At the r2SCAN meta-GGA level, Zr3CoGa3 (space group C2/m) shows an elastic stiffness constant C46 of -4.3 GPa.
According to DFT-LDA, a free-standing 2D crystal of CaSn2Br6 (space group C2/m) (3 layers) (remark: doubtful) has a harmonic mean of the directional hole effective masses of 1.478 m0.